Compound & Symmetry & System & Theory & Remark & Result \\
\hline
Co$_{8}$Rh & I4/mmm, tetragonal & (1 0 0) surface, 3.7-Å-thick slab & PBEsol+DMFT & - & coefficient of the T-linear term in the electronic heat capacity 217.08 mJ/(mol K²) \\
ZnP & P$\bar{1}$, triclinic & - & r²SCAN & - & 50 K vibrational entropy 7.8 J/(mol K); 100 K vibrational entropy 21.8 J/(mol K); 200 K vibrational entropy 45.2 J/(mol K); 298 K vibrational entropy 62.2 J/(mol K); 600 K vibrational entropy 95.0 J/(mol K); 1000 K vibrational entropy 120.2 J/(mol K) \\
Bi$_{2}$ZnPd$_{9}$ & P4/mmm, tetragonal & - & r²SCAN & - & E above hull 1 meV atom⁻¹; E$_{coh}$ 3.87 eV atom⁻¹; DOS at E$_{F}$ 0.29 per eV per atom; band value of the electronic specific heat coefficient 8.2 mJ/(mol K²); mass per unit volume 12.24 g/cm³; spin-orbit-corrected formation energy per atom -0.247 eV atom⁻¹ \\
Mn$_{2}$YP$_{2}$ & I4/mmm, tetragonal & - & r²SCAN & - & E above hull 152 meV atom⁻¹; E$_{coh}$ 4.40 eV atom⁻¹; DOS at E$_{F}$ 0.54 per eV per atom; band value of the electronic specific heat coefficient 6.35 mJ/(mol K²); mass per unit volume 5.38 g/cm³ \\
Zn$_{2}$IrGe & P6$_{3}$/mmc, hexagonal & - & r²SCAN & - & E above hull 0.0 meV atom⁻¹; E$_{coh}$ 3.76 eV atom⁻¹; DOS at E$_{F}$ 0.17 per eV per atom; band value of the electronic specific heat coefficient 1.60 mJ/(mol K²); mass per unit volume 10.66 g/cm³; spin-orbit-corrected formation energy per atom -0.264 eV atom⁻¹ \\
RhTi$_{2}$ & I4/mmm, tetragonal & - & r²SCAN & - & lowest optical phonon frequency at Γ (imaginary shown as negative) 176.1 1/cm; linear CTE α$_{avg}$ (300 K) 8.137 ppm/°C; Grüneisen parameter at 300 K 1.679; isobaric heat capacity at 300 K 70.14 J/(mol K); S(298.15 K) 81.81 J/(mol K) \\
SrZn3Sn3 & R-3m & - & r²SCAN & - & E above hull 113 meV atom⁻¹; E$_{coh}$ 2.47 eV atom⁻¹; DOS at E$_{F}$ 0.35 per eV per atom; band value of the electronic specific heat coefficient 5.81 mJ/(mol K²); mass per unit volume 6.28 g/cm³; spin-orbit-corrected formation energy per atom -0.186 eV atom⁻¹ \\
MoY$_{6}$O$_{12}$ & R$\bar{3}$, rhombohedral & - & r2SCAN, harmonic, at constant volume & - & molar heat capacity at constant volume at 298 K (harmonic, r²SCAN) 374 J/(mol K) \\
Am$_{6}$ScO$_{12}$ & R$\bar{3}$, rhombohedral & - & r²SCAN & - & E above hull 15 meV atom⁻¹; E$_{coh}$ 6.00 eV atom⁻¹; DOS at E$_{F}$ 0.52 per eV per atom; band value of the electronic specific heat coefficient 23.6 mJ/(mol K²); mass per unit volume 10.35 g/cm³; spin-orbit-corrected formation energy per atom -3.353 eV atom⁻¹ \\
β-TaNO & - & - & GGA-PBEsol & - & lowest optical phonon frequency at Γ (imaginary shown as negative) 131.3 1/cm; linear CTE α$_{avg}$ (300 K) 4.179 ppm/°C; Grüneisen parameter at 300 K 1.312; isobaric heat capacity at 300 K 53.28 J/(mol K); S(298.15 K) 48.93 J/(mol K) \\
glassy Si–Ca–O (22.5 at.% Si, 16.3 at.% Ca and 61.2 at.% O) & - & - & r2SCAN+rVV10 & a learned potential made the glass & S$_{vib}$ at T = 300 K 2.03 k_B per atom; ZPE 88.2 meV atom⁻¹ \\
Ba2CdWO6 & I4/m & - & r²SCAN & - & lowest optical phonon frequency at Γ (imaginary shown as negative) 38.37 1/cm; linear CTE α$_{avg}$ (300 K) 9.976 ppm/°C; Grüneisen parameter at 300 K 1.708; isobaric heat capacity at 300 K 209.4 J/(mol K); S(298.15 K) 266.6 J/(mol K) \\